First-principles data

- PbCdMnCl6 (P-31c, no. 163): r2SCAN+U+rVV10 net magnetic moment 0.00 μB/atom
- La3CuSnSe7 (P63, no. 173), erbium replacing lanthanum (Er_La), optimal growth conditions for forming the defect: r2SCAN+rVV10 with HSE06 band edges (remark: further charges may be stable) formation energy with Fermi level at valence band top (charge +2) 0.91 eV, formation energy with Fermi level at valence band top (charge +1) 0.28 eV, formation energy with Fermi level at valence band top (charge 0) 0.34 eV, formation energy with Fermi level at valence band top (charge -3) 6.50 eV
- CoZnSn (Cmcm): DFT (r2SCAN) elastic constant (C11) 195 GPa, elastic constant (C12) 64.1 GPa, elastic constant (C13) 93.9 GPa, elastic constant (C22) 200 GPa, elastic constant (C23) 67.3 GPa, elastic constant (C33) 155 GPa
- CuPtF6 (Cc, no. 9), calculated at 600 K: DFT (r2SCAN) lattice thermal conductivity 1.7 W/(m K), isotopically pure lattice thermal conductivity 1.7 W/(m K), lattice thermal conductivity in 100 nm grains 1.5 W/(m K), lattice thermal diffusivity 0.51 mm²/s, isochoric heat capacity 3.28 MJ/(m³ K), heat capacity weighted anharmonic linewidth percent of frequency 7.1
- YMgAu6 (C2/m, no. 12): DFT (r2SCAN) nearest neighbours (Mg–Au) 2.85 Å, nearest neighbours (Au–Au) 2.89 Å, nearest neighbours (Y–Au) 2.98 Å
- K4U3TiN8 (C2): r2SCAN shifted to the HSE06 gap calculated onset above band gap 0.04 eV, onset of direct absorption at 10 per μm 2.59 eV, direct absorption at 589 nm 0.00 per μm, efficiency of an ideal solar cell 0.5 μm thick by direct absorption 9.3 %
- Ca3YAl8 (R3m, no. 160): DFT (r2SCAN) colour CIELAB (L*) 80, colour CIELAB (a*) -3, colour CIELAB (b*) -4, colour CIELAB (C*) 5
- Be3SiAs2Se2 (Pmc21, no. 26): TASK calculated band gap 2.19 eV
- BiIn11W12O48 (Cmmm, no. 65): r2SCAN+U bulk modulus 210 GPa
- RbKGeSe2S (C2/m, no. 12): r2SCAN+rVV10 electrons per atom (filled shells, Ge 4p) 2.3, electrons per atom (filled shells, Se 4p) 4.7, band centre from the valence band top (filled shells, Se 4p) -1.56 eV, electrons per atom (filled shells, S 3p) 4.9, band centre from the valence band top (filled shells, S 3p) -1.49 eV
- Hf3Ru2Cu (P4/mmm, no. 123): DFT (r2SCAN) volume 16.8 Å³/atom
- CuCdAlS3 (Cm, no. 8): DFT (r2SCAN) bulk over shear modulus 2.75, longitudinal sound speed 5.28 km/s, transverse sound speed 2.61 km/s, mean sound speed 2.93 km/s, Debye temperature 319 K, minimum lattice thermal conductivity 0.78 W/(m K)
- Y6CdSi2S14 (P3, no. 143): DFT (r2SCAN) electron density of states mass 1.4 m_e, effective density of conduction states at 300 K 4.1e+19 per cm³, distance to the next conduction band 0.42 eV, hole mass 3.0 m_e, hole density of states mass 5.5 m_e, effective density of valence states at 300 K 3.2e+20 per cm³
- Ba3La7Cr7Ti3O30 (P1, no. 1): hybrid DFT (HSE06) sizes of the largest moments within atomic spheres (Cr) 2.41 μB
- CaIn2CrF6 (Pmmn, no. 59): hybrid DFT (HSE06) calculated least direct gap 3.18 eV
- Bi10Mo3O24 (C2, no. 5), copper interstitial (Cu_i): the study of a defect (r2SCAN, against HSE06's band edges) defect's formation energy in mid-gap, under the growth that favours it 1.02 eV, mid-gap cost of interstitial Cu from its element 1.02 eV